Computed values

cubic CdTe by PBE+D3(BJ) => unit-cell volume (Z = 4) 274.2 Å³
monoclinic ordered MgSnAs$_{0.5}$P$_{1.5}$ (C2, No. 5) by HSE06+D3 => unit cell volume 392.6 Å³, number of atoms in the cell 16
alpha-BeCl$_2$ (Ibam, No. 72) by PBEsol => unit cell volume 310.7 Å³, number of formula units Z 4
B1 InN by GFN1-xTB (tight binding) => volume of the conventional unit cell 114.6 Å³, number of atoms in the cell 8
Ta2TiC2Si (I4mm) by PBEsol => volume of the conventional unit cell (12 atoms) 160.6 Å³
orthorhombic gallium tin sulfide Ga$_2$Sn$_2$S$_5$ (Pna2$_1$, No. 33) by MS2 => volume of the unit cell 860.0 Å³, number of formula units Z 4
orthorhombic tungsten oxide WO$_2$ (Pbca, No. 61) by PBEsol => volume of the conventional unit cell (24 atoms) 263.0 Å³
triclinic Ca$_4$Mg$_6$Zn$_3$In intermetallic (P1, No. 1) by r2SCAN => cell volume V 350.5 Å³, number of atoms in the cell 14
tetragonal Cu$_3$SiSe$_4$ (I$\bar{4}$2m, No. 121) by PBE => cell volume 338.4 Å³, number of atoms in the cell 16, volume per atom 21.15 Å³
monoclinic ZrPd$_4$Pt$_4$ intermetallic (Cm, No. 8) by HSE06 => cell volume V 277.9 Å³, number of atoms in the cell 18
orthorhombic rubidium lithium calcium iodide Rb$_2$LiCaI$_5$ (Cmc2$_1$, No. 36) by r2SCAN+rVV10 => unit cell volume (Z = 4) 1436 Å³, volume per atom 39.89 Å³
monoclinic Cu$_4$Al$_3$ intermetallic (C2/m, No. 12) by PET-MAD-S 1.6 (machine-learned potential) (remark: doubtful: it relaxed to a cell whose proportions differ from the given one's by over 8%) => volume of the conventional unit cell (14 atoms) 179.9 Å³